Calculated properties

compound & functional & volume of the conventional unit cell (hexagonal axes, 30 atoms) [Å³] \\
\hline
ilmenite-type CaSnO$_{3}$ & PET-OMat-S (machine-learned potential) & 415.9 \\